| Compound | Symmetry | Method | Result |
|---|---|---|---|
| monoclinic ordered Ge₀.₄Si₀.₆O₂ | C2, No. 5 | PBE | cell volume V (30 atoms) 657.6 Å³ |
| monoclinic MgO₆Si₂Sr | C2/c, No. 15 | r²SCAN | cell volume V (Z = 4) 460.4 Å³ |
| PdSe2Br6 | P-1 | r2SCAN+rVV10 | cell volume (Z = 1) 271.2 Å³; volume per atom 30.13 Å³ |
| Sr3Ti2PbO9 | P4/mmm | LDA | unit cell volume (15 atoms) 189.4 Å³ |
| CsCl-type RuSi | Pm-3m | r²SCAN | unit cell volume (2 atoms) 24.72 Å³ |
| orthorhombic AlAuCaMg | Cmc2₁, No. 36 | r²SCAN | cell volume 349.3 Å³; number of formula units Z 4 |
| monoclinic MgPoTeZn | Cc, No. 9 | PET-MAD-S 1.6 (machine-learned potential) | unit-cell volume 520.8 Å³; number of atoms in the cell 16; volume per atom 32.55 Å³ |
| tetragonal Nb₅P₄ | I4/m, No. 87 | r²SCAN | conventional cell volume (18 atoms) 321.8 Å³ |